Computed values

We ran r²SCAN+rVV10 on monoclinic lithium bismuth sulfide LiBi<sub>3</sub>S<sub>5</sub> (C2/m, No. 12) and found that its total magnetic moment is 0.00 μB/formula unit. When ScPd3H (Pm-3m) is calculated with r²SCAN, the magnetic moment is 0.00 μB/formula unit. When hexagonal W<sub>2</sub>Se<sub>3</sub>S (P-6m2, No. 187) is calculated with r²SCAN+rVV10, the total spin moment is 0.00 μB/formula unit. We ran r²SCAN on Fe3NiB2 (Cmcm) (remark: another spin order may be lower) and found that its total magnetic moment is 7.20 μB/formula unit. When triclinic copper indium sulfide CuInS<sub>2</sub> (P1, No. 1) is calculated with PBE0, the magnetic moment is 0.00 μB per formula unit. When tetragonal scheelite BiVO<sub>4</sub> is calculated with r²SCANh, the magnetic moment per formula unit is 0.00 μB. When orthorhombic niobium chromium boride NbCrB (Pnma, No. 62) is calculated with r²SCAN, the total spin moment is 0.00 μB/formula unit. We ran r²SCAN on tetragonal intermetallic ZrPt<sub>5</sub>Ga (P4/mmm, No. 123) and found that its magnetic moment per formula unit is 0.00 μB. When RbCuO (Pnma) is calculated with r²SCAN+rVV10, the magnetic moment per formula unit is 0.00 μB. We ran r²SCAN+rVV10 on K3Mn5Al2Ge2O18 (P21) and found that its total spin moment is 0.00 μB/formula unit. We ran HSE06+D3(BJ) on orthorhombic copper tin zinc oxide CuSn<sub>3</sub>Zn<sub>2</sub>O<sub>6</sub> (Cmm2, No. 35) (remark: another spin order may be lower) and found that its total spin moment per formula unit is 1.00 μB. We ran r²SCAN+rVV10 on orthorhombic silver cadmium indium selenide AgCd<sub>2</sub>InSe<sub>4</sub> (Pmn2<sub>1</sub>, No. 31) and found that its magnetic moment per formula unit is 0.00 μB. We ran r²SCAN on monoclinic tantalum niobium oxide TaNbO<sub>4</sub> (C2/m, No. 12) and found that its total magnetic moment per formula unit is 0.00 μB. When orthorhombic lithium chromium niobium oxide LiCrNbO<sub>4</sub> (Imma, No. 74) is calculated with revPBE (remark: another spin order may be lower), the net magnetic moment is 2.59 μB/formula unit. We ran AM05 on TiV2NbO8 (C222) (remark: another spin order may be lower) and found that its magnetic moment is 2.94 μB/formula unit. When YAgTe2 (C2/m) is calculated with r²SCAN+rVV10, the net magnetic moment is 0.00 μB per formula unit. We ran r²SCAN+rVV10 on monoclinic intermetallic Fe<sub>2</sub>Pt<sub>3</sub>Mn (C2/m, No. 12) (remark: not the ground state) and found that its total spin moment is 11.52 μB per formula unit. When tetragonal cerium zinc antimonide Ce<sub>2</sub>ZnSb<sub>4</sub> (P-4m2, No. 115) is calculated with r²SCAN+rVV10 (remark: the magnetic order is undecided), the total spin moment per formula unit is 1.86 μB. We ran r²SCAN+rVV10 on tetragonal magnesium zirconium antimonide MgZrSb (P4/nmm, No. 129) and found that its net magnetic moment is 0.00 μB per formula unit. When tetragonal chromium oxide CrO (P4<sub>2</sub>/mmc, No. 131) is calculated with r²SCAN, the total magnetic moment per formula unit is 0.00 μB. We ran LDA on tetragonal intermetallic PtNi<sub>2</sub> (I4/mmm, No. 139) (remark: doubtful) and found that its magnetic moment per formula unit is 1.37 μB. When orthorhombic barium samarium manganese oxide BaSmMn<sub>2</sub>O<sub>6</sub> (Imm2, No. 44) is calculated with r²SCAN (remark: 4f moments left out), the total magnetic moment is 7.0 μB per formula unit. We ran r²SCAN+U on monoclinic sodium vanadium molybdenum oxide NaVMoO<sub>6</sub> (Cm, No. 8) and found that its total magnetic moment is 0.00 μB per formula unit. When monoclinic barium indium bismuth antimonide BaIn<sub>2</sub>BiSb (P2/m, No. 10) is calculated with r²SCAN+rVV10, the total magnetic moment is 0.00 μB per formula unit. When monoclinic bismuth chloride BiCl<sub>3</sub> (P2<sub>1</sub>/c, No. 14) is calculated with r²SCAN+D4, the net magnetic moment is 0.00 μB per formula unit. When tetragonal intermetallic FeNi<sub>2</sub>Rh<sub>5</sub> (I4/mmm, No. 139) is calculated with r²SCAN, the net magnetic moment is 7.10 μB/formula unit. When orthorhombic vanadium cobalt silicide V<sub>4</sub>Co<sub>2</sub>Si<sub>5</sub> (Ibam, No. 72) is calculated with r²SCAN, the net magnetic moment is 0.00 μB per formula unit. We ran r²SCAN on monoclinic nickel copper telluride Ni<sub>3</sub>Cu<sub>3</sub>Te (C2/m, No. 12) (remark: the magnetic order is undecided) and found that its net moment is 0.45 μB/formula unit. We ran r²SCAN on orthorhombic holmium tungsten carbide HoWC<sub>2</sub> (Pnma, No. 62) (remark: 4f moments left out) and found that its total magnetic moment is 0.00 μB/formula unit. We ran r²SCAN on ZrRh6Si3P (P-6m2) and found that its net magnetic moment is 0.00 μB per formula unit. We ran r²SCAN on orthorhombic scandium aluminum titanium oxide ScAlTiO<sub>5</sub> (Cmc2<sub>1</sub>, No. 36) and found that its net moment is 0.00 μB/formula unit. We ran PBEsol+SOC on tetragonal intermetallic Cr<sub>3</sub>Pt<sub>2</sub>Pd<sub>5</sub> (P4/mmm, No. 123) (remark: another spin order may be lower) and found that its total magnetic moment is 1.72 μB per formula unit.